DFT results

| Crystal | Theory | Result |
|---|---|---|
| 2D heterostructure Mo0.25W0.75S2/In2Se3-oct | r2SCAN+rVV10 with HSE06 band edges | conduction band lineup (Mo0.25W0.75S2 measured from In2Se3-oct) 1.351 eV |
| 2D heterostructure HfSSe/Sb2Te3 | r2SCAN+rVV10 with HSE06 band edges | conduction band lineup (HfSSe measured from Sb2Te3) -0.223 eV |